According to r²SCAN, TiNb3 in Cmcm has a cell volume V of 284.5 Å³ and a number of formula units Z of 4.
According to GGA-PBEsol, monoclinic Li₂BiSbTe₄ in No. 10 has a cell volume V (Z = 1) of 223.3 Å³.
At the PET-OMat-S (machine-learned potential) level, hexagonal La₃CoGa₃Sn₂ in No. 189 shows a cell volume V (9 atoms) of 221.7 Å³.
At the r2SCAN+rVV10 level, L12 trinickel aluminide shows a cell volume V of 43.48 Å³, a number of atoms in the cell of 4 and a volume per atom of 10.87 Å³.
According to PET-OMat-S (machine-learned potential), cubic Ba₂LaCoO₆ in No. 225 has a cell volume V (Z = 4) of 601.0 Å³ and a volume per atom of 15.02 Å³.
At the PET-MAD-S 1.6 (machine-learned potential) level, MgGaScSe2Te2 in C2 shows a cell volume V (14 atoms) of 432.3 Å³.
According to DFT-LDA, orthorhombic Sb₃O₇F in No. 65 has a cell volume V (22 atoms) of 271.9 Å³.
At the BLYP level, trigonal SrAs₂O₆ in No. 162 shows a cell volume V of 120.7 Å³ and a number of formula units Z of 1.